{"formula": "cubic NiGe2", "sg": "Fm-3m", "xc": "r2SCAN meta-GGA", "remark": "without LO-TO splitting", "highest phonon wavenumber at q = 0 (without LO–TO splitting) [cm^-1]": 204}
{"formula": "cubic LaNiBi", "sg": "F-43m", "xc": "r2SCAN meta-GGA", "remark": "signs depend on the cell's orientation", "frequency-doubling coefficient d14 [pm/V]": -427}
{"formula": "UCo4B4", "sg": "P42/nmc", "xc": "r2SCAN meta-GGA", "R(450 nm) [%]": 51, "R(550 nm) [%]": 54, "R(633 nm) [%]": 57, "R(650 nm) [%]": 57}
{"formula": "YAs on ZnTe(110)", "xc": "r2SCAN with HSE06 band edges", "remark": "this method failed a lab check: a barrier's change between two contacts on one III–V crystal; this method failed a lab check: a barrier's change between two nitrides or other such compounds on Si or Ge", "electron Schottky barrier [eV]": 0.692, "hole Schottky barrier [eV]": 1.27}